First-principles data

compound & symmetry & case & method & remark & result \\
\hline
cubic ordered In$_{0.875}$Al$_{0.125}$As & F-43m, cubic & V$_\text{In}$ defect, Wyckoff position 4a at (0, 0, 0), chemical potentials most favourable to the defect & r2SCAN+rVV10 with HSE06 band edges & further charges may be stable & charge-state +1 formation energy (E$_{F}$ at the VB maximum) 1.98 eV; charge-state 0 formation energy (E$_{F}$ at the VB maximum) 2.65 eV; charge-state -1 formation energy (E$_{F}$ at the VB maximum) 3.35 eV; charge-state -2 formation energy (E$_{F}$ at the VB maximum) 3.79 eV; charge-state -3 formation energy (E$_{F}$ at the VB maximum) 4.40 eV \\
ScInTe3 & Cmc21 & interstitial Te, in the growth that favours it most & r2SCAN+rVV10 with HSE06 band edges & further charges may be stable & charge-state -2 formation energy (E$_{F}$ at the VB maximum) 3.80 eV \\
α-BaCu$_{2}$Se$_{2}$ & - & As$_\text{Se}$ defect, 4c site at fractional coordinates (0.48, 0.25, 0.83), growth optimized for forming this defect & r2SCAN with HSE06 band edges & further charges may be stable & charge-state -1 formation energy (E$_{F}$ at the VB maximum) 1.50 eV \\
monoclinic Mg$_{6}$SeS$_{5}$ & C2/m, monoclinic & Li$_\text{Mg}$ defect, Wyckoff 4i, x = 0.26, y = 0, z = 0.75, growth conditions giving the defect its lowest formation energy & r2SCAN with HSE06 band edges & further charges may be stable & charge-state +1 formation energy (E$_{F}$ at the VB maximum) 1.44 eV; charge-state 0 formation energy (E$_{F}$ at the VB maximum) 1.06 eV; charge-state -1 formation energy (E$_{F}$ at the VB maximum) 1.57 eV \\
příbramite (CuSbSe$_{2}$) & - & N$_\text{Se}$ defect, 4c site at fractional coordinates (0.12, 0.25, 0.32), growth optimized for forming this defect & r2SCAN+rVV10 with HSE06 band edges & - & charge-state 0 formation energy (E$_{F}$ at the VB maximum) 2.69 eV; charge-state -1 formation energy (E$_{F}$ at the VB maximum) 2.71 eV \\
monoclinic Cu2SiS3 & Cc & P on Si's site, in the growth that favours it most & r2SCAN with HSE06 band edges & - & charge-state -1 formation energy (E$_{F}$ at the VB maximum) 3.42 eV \\
pyrite-type PtAs$_{2}$ & - & P$_\text{As}$ defect, in the growth regime where the defect forms most readily & r2SCAN with HSE06 band edges & - & charge-state 0 formation energy (E$_{F}$ at the VB maximum) 0.17 eV \\
rhombohedral ordered LiTa$_{0.125}$Nb$_{0.875}$O$_{3}$ & R3, rhombohedral & Li$_\text{Ta}$ defect, in the growth regime where the defect forms most readily & r2SCAN with HSE06 band edges & - & charge-state +3 formation energy (E$_{F}$ at the VB maximum) 1.93 eV; charge-state +2 formation energy (E$_{F}$ at the VB maximum) 2.81 eV; charge-state +1 formation energy (E$_{F}$ at the VB maximum) 3.95 eV; charge-state 0 formation energy (E$_{F}$ at the VB maximum) 5.60 eV; charge-state -1 formation energy (E$_{F}$ at the VB maximum) 7.38 eV \\
alpha-AlPO$_{4}$ & - & O$_\text{i}$ defect, in the growth regime where the defect forms most readily & r2SCAN with HSE06 band edges & - & charge-state +2 formation energy (E$_{F}$ at the VB maximum) 2.96 eV; charge-state +1 formation energy (E$_{F}$ at the VB maximum) 2.20 eV; charge-state 0 formation energy (E$_{F}$ at the VB maximum) 3.52 eV; charge-state -1 formation energy (E$_{F}$ at the VB maximum) 7.46 eV; charge-state -2 formation energy (E$_{F}$ at the VB maximum) 11.72 eV \\
orthorhombic Si$_{2}$(CN$_{2}$)N$_{2}$ & Aea2, orthorhombic & Mo$_\text{i}$ defect, atomic chemical potentials pinned by the products of host decomposition & r2SCAN with HSE06 band edges & - & charge-state +4 formation energy (E$_{F}$ at the VB maximum) 1.22 eV; charge-state +2 formation energy (E$_{F}$ at the VB maximum) 1.09 eV; charge-state +1 formation energy (E$_{F}$ at the VB maximum) 2.36 eV; charge-state 0 formation energy (E$_{F}$ at the VB maximum) 4.49 eV; charge-state -1 formation energy (E$_{F}$ at the VB maximum) 8.21 eV \\
orthorhombic SiSeS & Cmmm, orthorhombic & H$_\text{i}$ defect, in the growth regime where the defect forms most readily & r2SCAN+rVV10 with HSE06 band edges & - & charge-state +1 formation energy (E$_{F}$ at the VB maximum) 0.14 eV; charge-state -1 formation energy (E$_{F}$ at the VB maximum) 3.60 eV \\
FeOCl-type TiNI & - & Ti$_\text{i}$ defect, atomic chemical potentials pinned by the products of host decomposition & r2SCAN+rVV10 with HSE06 band edges & further charges may be stable & charge-state 0 formation energy (E$_{F}$ at the VB maximum) 2.29 eV \\